Compound; Symmetry; Functional; Result
TiTa2Co3; P-3; DFT (PBE); "unit cell volume (18 atoms) 250.0 Å³; volume per atom 13.89 Å³"
Zr3C2; Immm; r2SCAN meta-GGA; "volume of the unit cell 157.3 Å³; number of atoms in the cell 10; volume per atom 15.73 Å³"
Ti₄Mo; No. 87; PET-MAD-S 1.6 (machine-learned potential); volume of the unit cell (10 atoms) 170.9 Å³
Tm₃Co₃Ni₄B₂; No. 160; DFT (PBE); "unit cell volume (hexagonal axes) 464.0 Å³; number of atoms in the cell 36"